Calculated properties

r²SCAN with HSE06 band edges run on BiSrO₂Br [Cmcm, No. 63], oxygen monovacancy (remark: further charges may be stable) finished: transition level above valence band (+2/0) = 2.06 eV, transition level below conduction band (+2/0) = 2.19 eV, transition level above valence band (0/-1) = 3.91 eV, transition level below conduction band (0/-1) = 0.34 eV
HSE06 run on BiVO4 [Pbcn], Pb on Bi's site finished: transition level above valence band (+1/-1) = 0.89 eV, transition level below conduction band (+1/-1) = 2.84 eV
r²SCAN with HSE06 band edges run on RbYO2 [R-3m], Rb vacancy (remark: further charges may be stable) finished: transition level above valence band (0/-1) = 0.88 eV, transition level below conduction band (0/-1) = 4.28 eV
HSE06 run on SrGeTeO6 [P312], Ge on Te's site finished: transition level above valence band (-1/-2) = 2.32 eV, transition level below conduction band (-1/-2) = 2.81 eV
HSE06 run on Rh₂Ti₂SbAs [Pm, No. 6], tin incorporated on the arsenic sublattice, on the 1b lattice site at 0.62, 0.5, 0.37 finished: transition level above valence band (0/-1) = 0.02 eV, transition level below conduction band (0/-1) = 1.48 eV
r²SCAN with HSE06 band edges run on BaHfN2 [P4/nmm], Hf vacancy finished: transition level above valence band (-3/-4) = 1.66 eV, transition level below conduction band (-3/-4) = 0.63 eV
r²SCAN with HSE06 band edges run on KBH4 [P42/nmc], Ba on K's site finished: transition level above valence band (+1/0) = 6.17 eV, transition level below conduction band (+1/0) = 1.23 eV
r²SCAN with HSE06 band edges run on w-boron nitride [P6₃mc, No. 186], interstitial copper finished: transition level above valence band (+1/0) = 4.82 eV, transition level below conduction band (+1/0) = 1.72 eV, transition level above valence band (-2/-3) = 5.98 eV, transition level below conduction band (-2/-3) = 0.55 eV
r²SCAN with HSE06 band edges run on ScGa7N8 [Cm], interstitial H finished: transition level above valence band (+1/-1) = 2.96 eV, transition level below conduction band (+1/-1) = 0.42 eV
r²SCAN run on a-InGaZnO4, In-site Sn, mean of the individual site values (remark: the same calculation in HSE06 failed its lab check; a learned potential made the glass) finished: transition level above valence band (+1/-1) = 2.17 eV
r²SCAN+rVV10 with HSE06 band edges run on Ge₄SeS₃ [P1̄, No. 2], selenium interstitial (remark: further charges may be stable) finished: transition level above valence band (+2/0) = 0.21 eV, transition level below conduction band (+2/0) = 1.42 eV, transition level above valence band (0/-2) = 1.00 eV, transition level below conduction band (0/-2) = 0.63 eV
HSE06 run on Ag2PSe3 [P212121], I on Se's site, site 4a at 0.21 0.88 0.74 finished: transition level above valence band (+1/0) = 0.80 eV, transition level below conduction band (+1/0) = 1.08 eV, transition level above valence band (0/-1) = 0.94 eV, transition level below conduction band (0/-1) = 0.94 eV